Calculated properties

Within PBE force theorem, orthorhombic FeCrO4 (iron chromium oxide) (Cmmm, #65) (transition: Néel) is found to have a Curie-Weiss temperature ΘCW from force-theorem exchange parameters of -474 K.
Mn2O3 (C2/c) (transition: Néel) was studied in PBE force theorem, where its Curie-Weiss temperature ΘCW from force-theorem exchange parameters equals -795 K. In experiments on Mn2O3 (phase not stated), the Curie-Weiss temperature is -188 K.
YCo5 (Cmmm) (transition: Curie) was studied in PBE force theorem, where its Curie-Weiss temperature ΘCW from force-theorem exchange parameters equals 1294 K, its magnon bandwidth from the magnetic force theorem equals 675 meV and its force-theorem spin wave stiffness coefficient equals 658 meV Å².